DFT results

## SrB12O19 (space group Pmn21), compare: mixture
DFT-PBEsol results
volume calculated with the PBEsol functional: 7.80 Å³ per atom
PBEsol formation energy: -2.545 eV/atom

## La4PdGa12 (space group Im-3m)
DFT-r2SCAN results
formation energy from the elements: -0.6 eV/atom

## C3H5N2O4PZn (space group P21/c)
r²SCAN+rVV10 results
mean Zn Bader volume: 11.0 Å³
mean C Bader volume: 10.6 Å³
mean P Bader volume: 2.8 Å³
mean O Bader volume: 17.1 Å³
mean N Bader volume: 14.6 Å³
mean H Bader volume: 4.3 Å³

## Y2Pt3GeSi4 (space group P-4m2)
DFT-r2SCAN results
mean net atomic charge of Y from Bader analysis: 1.78 e
mean net atomic charge of Pt from Bader analysis: -2.10 e
mean net atomic charge of Ge from Bader analysis: -0.34 e
mean net atomic charge of Si from Bader analysis: 0.77 e

## Ag2CuMnO4 (space group P2/m), at 300 K
r²SCAN+U results
median velocity of phonons carrying heat along the worst-conducting direction: 1.8 km/s
median phonon scattering time for heat-carrying modes in the direction of poorest heat conduction: 7.8 ps

## Na3Li(SO4)2·6H2O (space group R3c)
r²SCAN+D4 results
theoretical bandgap: 6.0 eV

## Na3BrI2 (space group I4/mmm)
DFT-HSE06 results
formation energy from the elements: -1.5 eV/atom

## amorphous Ge34As26Se31Te9
r²SCAN+rVV10 results
remark: a learned potential made the glass
electronic contribution to the dielectric constant: 13.3
total static dielectric constant: 21.1

## MgGaON (space group Pca2_1), at T = 600 K
DFT-r2SCAN results
size of cubic forces relative to harmonic forces in per cent for classical thermal motion: 23
four-phonon share of heat-carrying phonon scattering in per cent: 7
percentage of lattice thermal conductivity from wave-like tunnelling: 2

## KTlSc2S4 (space group P-6m2)
DFT-r2SCAN results
ab-plane hole mass: 2.1 m₀
hole eff. mass (c direction): 0.37 m₀

## Mg3MnO2(BO3)2 (space group C2/m)
r²SCAN+U results
magnon bandwidth W: 26 meV

## ErNiGe (space group Pnma)
DFT-r2SCAN results
number of electrons in occupied 5d states per Er atom: 2.2
centre of gravity of the occupied Er 5d states with respect to the Fermi energy: -2.76 eV
number of electrons in occupied 3d states per Ni atom: 8.8
centre of gravity of the occupied Ni 3d states with respect to the Fermi energy: -1.89 eV
number of electrons in occupied 4s states per Ge atom: 1.3
centre of gravity of the occupied Ge 4s states with respect to the Fermi energy: -9.03 eV